{"compound": "Zn2Be11S12", "space_group": "C2", "system": "temperature: 300", "method": "Boltzmann equation in the hybrid HSE06", "mean phonon thermal conductivity at 300 K from Boltzmann transport with the HSE06 hybrid functional [W/mK]": 24.81, "lowest directional lattice thermal conductivity at 300 K from the Boltzmann transport equation with HSE06 [W/mK]": 4.60, "lattice thermal conductivity anisotropy ratio κ_max/κ_min at 300 K (BTE, HSE06)": 7.63, "avg. phonon linewidth/frequency (300 K, BTE, HSE06) [%]": 0.58, "relative coherence contribution to the lattice thermal conductivity at 300 K (BTE, HSE06) [%]": 2.45}
{"compound": "defect chalcopyrite CdGa2Te4", "space_group": "I-4", "system": "temperature: 300", "method": "Boltzmann equation in the hybrid HSE06", "mean phonon thermal conductivity at 300 K from Boltzmann transport with the HSE06 hybrid functional [W/mK]": 3.59, "lowest directional lattice thermal conductivity at 300 K from the Boltzmann transport equation with HSE06 [W/mK]": 3.33, "lattice thermal conductivity anisotropy ratio κ_max/κ_min at 300 K (BTE, HSE06)": 1.23, "avg. phonon linewidth/frequency (300 K, BTE, HSE06) [%]": 0.99, "relative coherence contribution to the lattice thermal conductivity at 300 K (BTE, HSE06) [%]": 1.07}
{"compound": "orthorhombic gallium aluminum phosphide GaAl2P3", "space_group": "Imm2, no. 44", "system": "temperature: 300, grain: 20", "method": "Boltzmann equation in the hybrid HSE06", "mean phonon thermal conductivity at 300 K from Boltzmann transport with the HSE06 hybrid functional [W/mK]": 46.22, "lowest directional lattice thermal conductivity at 300 K from the Boltzmann transport equation with HSE06 [W/mK]": 40.73, "lattice thermal conductivity anisotropy ratio κ_max/κ_min at 300 K (BTE, HSE06)": 1.36, "avg. phonon linewidth/frequency (300 K, BTE, HSE06) [%]": 0.41, "relative coherence contribution to the lattice thermal conductivity at 300 K (BTE, HSE06) [%]": 0.21, "average lattice thermal conductivity at 300 K for a grain size of 20 nm (HSE06) [W/mK]": 6.65}
{"compound": "calcite-type AlBO3", "system": "temperature: 300", "method": "Boltzmann equation in the hybrid HSE06", "mean phonon thermal conductivity at 300 K from Boltzmann transport with the HSE06 hybrid functional [W/mK]": 42.19, "lowest directional lattice thermal conductivity at 300 K from the Boltzmann transport equation with HSE06 [W/mK]": 40.64, "lattice thermal conductivity anisotropy ratio κ_max/κ_min at 300 K (BTE, HSE06)": 1.06, "avg. phonon linewidth/frequency (300 K, BTE, HSE06) [%]": 0.56, "relative coherence contribution to the lattice thermal conductivity at 300 K (BTE, HSE06) [%]": 1.09}